DFT results

At the DFT-HSE06 level, Pb5SnSeTeS4 (space group Pm) shows a mean distance from Te to its 6 nearest neighbours of 3.176 Å and a mean distance from S to its 6 nearest neighbours of 3.052 Å.